LaPbO₂Br (I4mm, No. 107), (001) plane strained biaxially by -1% / MACE-MPA-0 (machine-learned potential) / energy relative to the unstrained cell 1.842 meV/atom / mean in-plane stress, positive in tension -1.332 GPa
chalcopyrite AgGaTe₂, uniaxial strain ∥ [110]: -2.25% / DFT (PBEsol) / energy relative to the unstrained cell 2.502 meV/atom / uniaxial stress, positive in tension -1.194 GPa
massicot (PbO), (100) plane strained biaxially by +1.2% / r2SCAN+rVV10 / energy relative to the unstrained cell 1.445 meV/atom / mean in-plane stress, positive in tension 1.200 GPa
K₂AgIrCl₆ (P3̄m1, No. 164), +1% uniaxial deformation along [11̄00], cell otherwise fixed / DFT (PBEsol) / energy relative to the unstrained cell 0.207 meV/atom / uniaxial stress, positive in tension 0.238 GPa
HgTe (P4₂/mnm, No. 136), (001) plane strained biaxially by +0.5% / Stillinger-Weber (force field) / energy relative to the unstrained cell 0.267 meV/atom / mean in-plane stress, positive in tension 0.238 GPa
L12 Pt₃Ag, uniaxial strain ∥ [111]: +2.25% / PET-MAD-S 1.6 (machine-learned potential) / energy relative to the unstrained cell 4.040 meV/atom / uniaxial stress, positive in tension 3.628 GPa
ScCo2Sn (Fm-3m), +3% biaxial strain in the (001) plane, other dimensions held / HSE06 hybrid DFT (remark: doubtful) / energy relative to the unstrained cell 18.84 meV/atom / mean in-plane stress, positive in tension 5.734 GPa
In2PbBr2I2 (C2/m), +2.4% biaxial strain in the (100) plane / DFT (PBEsol) / energy relative to the unstrained cell 3.508 meV/atom / mean in-plane stress, positive in tension 0.613 GPa
antiperovskite Sr₃SnO, (001) plane strained biaxially by -1% / DFT-LDA / energy relative to the unstrained cell 1.928 meV/atom / mean in-plane stress, positive in tension -1.269 GPa
Ta₃Nb₂VAs₃P₃ (C2, No. 5), uniaxial strain ∥ [001]: +3% / DFT (PBEsol) / energy relative to the unstrained cell 13.53 meV/atom / uniaxial stress, positive in tension 8.842 GPa